Computed values

r2SCAN predicts that a PtIn₂ contact on 6H-SiC(0001) has a specific interface energy γ_i of 1.71 J m⁻².
r2SCAN predicts that a TaCr₂ contact on AlP(110) has a specific interface energy γ_i of 1.28 J m⁻².
r2SCAN gives a NiSi₂ contact on Si(111), with segregated Ge a specific interface energy γ_i of 0.36 J m⁻².
r2SCAN predicts that VB2 on AlSb(110) has a specific interface energy γ_i of 1.31 J m⁻².
r2SCAN gives NiSi2 on GaSb(001) a specific interface energy γ_i of 0.90 J m⁻².
r2SCAN gives an YGa₆ contact on InGaAs₂(001) a specific interface energy γ_i of -0.57 J m⁻².
r2SCAN predicts that CrB on Ga2AsSb(001) has a specific interface energy γ_i of 1.84 J m⁻².
r2SCAN predicts that a MgRh contact on 3C-SiC(001) has a specific interface energy γ_i of 0.53 J m⁻².
r2SCAN predicts that a Ni₃Sn₄ contact on AlGaN₂(0001̄) has a specific interface energy γ_i of 2.01 J m⁻².
r2SCAN predicts that PtAl2 on diamond(001) has a specific interface energy γ_i of 4.31 J m⁻².
r2SCAN predicts that a TaIr contact on CdSe(0001̄) has a specific interface energy γ_i of 0.84 J m⁻².
r2SCAN predicts that a Nb₃Pb contact on Ge(110) has a specific interface energy γ_i of 0.53 J m⁻².
r2SCAN gives MoSi2 on AlGaN2(000-1) a specific interface energy γ_i of 2.25 J m⁻².
r2SCAN predicts that a VSi₂ contact on Si(110), with segregated Sc has a specific interface energy γ_i of 1.06 J m⁻².
r2SCAN gives Cu on H-terminated diamond(001) a specific interface energy γ_i of 1.77 J m⁻².
r2SCAN gives Tm on Ga2AsSb(001) a specific interface energy γ_i of -3.20 J m⁻².
r2SCAN predicts that a Ta contact on O-terminated diamond(110) has a specific interface energy γ_i of -4.08 J m⁻².
r2SCAN predicts that ZrNi2Ga on 6H-SiC(0001) has a specific interface energy γ_i of 1.43 J m⁻².
r2SCAN gives a ZrSi contact on SiGe(110) a specific interface energy γ_i of 1.29 J m⁻².
r2SCAN gives an OsB₂ contact on Ge(001) a specific interface energy γ_i of 1.73 J m⁻².
r2SCAN predicts that a NiSb₂ contact on AlGaN₂(101̄0) has a specific interface energy γ_i of 1.90 J m⁻².
r2SCAN gives RhSi on ZnTe(001) a specific interface energy γ_i of 1.56 J m⁻².
r2SCAN predicts that an Ir contact on Ge(111) has a specific interface energy γ_i of 0.65 J m⁻².
r2SCAN gives a Mo₃P contact on 3C-SiC(110) a specific interface energy γ_i of 2.49 J m⁻².